First-principles data

Crystal, Case, Functional, Band gap calculated using HSE06 with 10% Hartree–Fock exchange [eV]
chalcopyrite MnGeAs2, share: 10, HSE06 with 10% exact exchange, 1.10